First-principles data

r2SCAN+rVV10 gives RbBaCrS4 in P21/m an unscreened plasma frequency of 0.63 eV, an rms band velocity at the Fermi level of 1.13 ×10⁵ m/s, a ρ·λ of 149 ×10⁻¹⁶ Ω m², a minimum plasma energy ħω_p of 0.44 eV, a ħω_p (max) of 0.81 eV and a ρλ product along the best axis of 96.2 ×10⁻¹⁶ Ω m².
r2SCAN meta-GGA gives Cu19La5P12 in P-62m an unscreened plasma frequency of 1.69 eV, an rms band velocity at the Fermi level of 2.46 ×10⁵ m/s, a ρ·λ of 46.5 ×10⁻¹⁶ Ω m², a minimum plasma energy ħω_p of 1.43 eV, a ħω_p (max) of 2.11 eV and a ρλ product along the best axis of 29.9 ×10⁻¹⁶ Ω m².
r2SCAN meta-GGA predicts that AlFe4Y4 in C2/m has an unscreened plasma frequency of 1.36 eV, an rms band velocity at the Fermi level of 1.79 ×10⁵ m/s, a ρ·λ of 53.3 ×10⁻¹⁶ Ω m², a minimum plasma energy ħω_p of 1.14 eV, a ħω_p (max) of 1.45 eV and a ρλ product along the best axis of 46.8 ×10⁻¹⁶ Ω m².
r2SCAN meta-GGA predicts that Hf2Zr2O in P4/mmm has an unscreened plasma frequency of 4.59 eV, an rms band velocity at the Fermi level of 4.75 ×10⁵ m/s, a ρ·λ of 11.4 ×10⁻¹⁶ Ω m², a minimum plasma energy ħω_p of 4.51 eV, a ħω_p (max) of 4.62 eV and a ρλ product along the best axis of 11.3 ×10⁻¹⁶ Ω m².
r2SCAN meta-GGA gives La2Pt2Sr in P4/mbm an unscreened plasma frequency of 2.79 eV, an rms band velocity at the Fermi level of 3.16 ×10⁵ m/s, a ρ·λ of 22.0 ×10⁻¹⁶ Ω m², a minimum plasma energy ħω_p of 2.73 eV, a ħω_p (max) of 2.82 eV and a ρλ product along the best axis of 21.8 ×10⁻¹⁶ Ω m².
r2SCAN meta-GGA predicts that Al2Pt9V in P4/mmm has an unscreened plasma frequency of 3.80 eV, an rms band velocity at the Fermi level of 3.57 ×10⁵ m/s, a ρ·λ of 13.3 ×10⁻¹⁶ Ω m², a minimum plasma energy ħω_p of 3.36 eV, a ħω_p (max) of 4.01 eV and a ρλ product along the best axis of 11.9 ×10⁻¹⁶ Ω m².
r2SCAN meta-GGA gives BCu2S3 in Cc an unscreened plasma frequency of 2.23 eV, an rms band velocity at the Fermi level of 2.28 ×10⁵ m/s, a ρ·λ of 25.2 ×10⁻¹⁶ Ω m², a minimum plasma energy ħω_p of 1.87 eV, a ħω_p (max) of 2.50 eV and a ρλ product along the best axis of 19.9 ×10⁻¹⁶ Ω m².
r2SCAN meta-GGA predicts that La2PtZn7 in P-4m2 has an unscreened plasma frequency of 4.18 eV, an rms band velocity at the Fermi level of 4.67 ×10⁵ m/s, a ρ·λ of 14.0 ×10⁻¹⁶ Ω m², a minimum plasma energy ħω_p of 3.05 eV, a ħω_p (max) of 4.64 eV and a ρλ product along the best axis of 11.4 ×10⁻¹⁶ Ω m².